Simulation summary

## VZnSiO5 in P-1, 300 K
r²SCAN+U results
lattice thermal conductivity along the a axis: 4.4 W m⁻¹ K⁻¹
κph ∥ b: 4.4 W m⁻¹ K⁻¹
κ_lat (c axis): 4.3 W m⁻¹ K⁻¹

## Ni2YSb in P6_3/mmc
DFT (r2SCAN) results
plasma energy: 4.01 eV
r.m.s. Fermi speed: 5.03 ×10⁵ m/s
product of resistivity and mean free path: 16.9 ×10⁻¹⁶ Ω m²
lowest Drude plasma frequency: 3.01 eV
maximum plasma frequency: 4.43 eV
resistivity scaling figure of merit ρλ for the best axis: 14.2 ×10⁻¹⁶ Ω m²

## VTi2Sc in P4/mmm
DFT (r2SCAN) results
abs. cross section per particle volume (small sphere in water, 400–700 nm): 12 μm²/μm³
abs. cross section per particle volume (small sphere in water, 700–1350 nm): 5.1 μm²/μm³

## CaMgTe2 in R-3m, -2.4% biaxial strain in the (0001) plane
DFT (r2SCAN) results
cell volume per atom: 28.4 Å³/atom

## GaIn3Mg4Ba2 in C222
rev-vdW-DF2 results
density of states N(E) averaged over approximately EF ± 0.4 eV: 0.604 states/eV per atom

## Bi2AuPd in P-3m1
DFT (r2SCAN) results
cell volume per atom: 24.2 Å³/atom

## TaURbO6 in Imma
DFT (r2SCAN) results
minimum Ta–O interatomic distance: 1.95 angstrom
minimum U–O interatomic distance: 2.06 angstrom
minimum Rb–O interatomic distance: 3.15 angstrom

## TaSrN2 in R-3m
r²SCAN, for the best-conducting or the mean polarisation results
remark: above a zero of ε1 at 1.88 eV that is too damped to count
energy of the first plasmon for the polarisation of highest conductivity or averaged over polarisations: 13.88 eV

## orpiment (As2S3) in P21/c
DFT (PBEsol) results
speed of sound for longitudinal waves: 3.19 km/s
shear wave velocity: 1.95 km/s
Debye temperature: 206 K
experimental value: As2S3 (amorphous): longitudinal speed of sound 2.6 km/s (298 K), transverse speed of sound 1.49 km/s (290 K), Debye temperature 450 K (calorimetric, glass, from Cp-T curves up to Tg, ±50 K, heat capacity curves)

## C34H20CaO8 in P-1
r²SCAN+rVV10 results
stiffness matrix element C24: 1.4 GPa
stiffness matrix element C25: 15.4 GPa
stiffness matrix element C26: -0.2 GPa
stiffness matrix element C34: -4.2 GPa
stiffness matrix element C35: 43.7 GPa
stiffness matrix element C36: 1.4 GPa

## Rb2NaPaTe4 in P2/m
r²SCAN+rVV10 results
r.m.s. amplitude of vibration of rubidium parallel to the a axis at 298 K: 0.168 angstrom
r.m.s. amplitude of vibration of rubidium parallel to the b axis at 298 K: 0.157 angstrom
rms displacement of Rb along c at 298 K: 0.146 angstrom
r.m.s. amplitude of vibration of sodium parallel to the a axis at 298 K: 0.153 angstrom
r.m.s. amplitude of vibration of sodium parallel to the b axis at 298 K: 0.173 angstrom
rms displacement of Na along c at 298 K: 0.172 angstrom

## Ca5BaTe6 in C2/m, substitutional nitrogen on the tellurium site, Wyckoff 8j, x = 0.24, y = 0.33, z = 0.74
r²SCAN+rVV10 with HSE06 band edges results
remark: further charges may be stable
number of unpaired electrons in the +2 charge state: 1
number of unpaired electrons in the +1 charge state: 0.00
number of unpaired electrons in the -1 charge state: 0.00

## PtSrBa in P3m1, neutral barium vacancy, relative to the pure elements, supercell of 27 atoms
hybrid DFT (HSE06) results
remark: doubtful: it includes the strain energy of another functional's geometry
energy of formation: 2.50 eV

## Sc3CoC4 on 4H-SiC(0001)
DFT (r2SCAN) results
specific interface energy γi: 1.41 J m⁻²

## wurtzite aluminum nitride, substitutional scandium on the aluminum site neighboring substitutional scandium on the aluminum site
DFT (r2SCAN) results
Eb (energy cost of separating the pair) for (Sc_Al–Sc_Al) (q = 0) from Sc_Al (q = 0) + Sc_Al (q = 0): -0.01 eV

## Cr2As3 in C2/m
DFT (r2SCAN) results
cell volume per atom: 17.2 Å³/atom